DFT results

Task: estimate the r²SCAN result for Mg4Zn2Ga5 (#10).
Answer: energy above hull 63 meV/atom, cohesive energy 2.28 eV/atom, states at Fermi level 0.32 per eV per atom, unenhanced Sommerfeld coefficient 8.1 mJ/(mol K²) and density 4.90 g/cm³

Q: What does r²SCAN give for FeB-type MnB (#62)?
A: The heat capacity at constant pressure at 300 K is 35.6 J/(mol K), the specific heat at 300 K is 0.543 J/(g K) and the electrons part of heat capacity is 0.4 J/(mol K).
Experiment gives it a heat capacity of 35.8 J/(mol K) (orthorhombic, 298.15 K).

Q: What does r²SCAN give for Ag3In with 6 of 15 Ag atoms replaced by Cu?
A: The volume change on forming from the elements is -6.87 %, the heat of formation is 0.00967 eV/atom and the energy above competing phases is 0.053 eV/atom.

Task: estimate the r²SCAN result for CaFeOSe (#62).
Answer: isochoric heat capacity (50 K) 23.6 J/(mol K), isochoric heat capacity (100 K) 52.8 J/(mol K), isochoric heat capacity (200 K) 78.0 J/(mol K), isochoric heat capacity (298 K) 88.0 J/(mol K), isochoric heat capacity (600 K) 96.4 J/(mol K) and isochoric heat capacity (1000 K) 98.4 J/(mol K)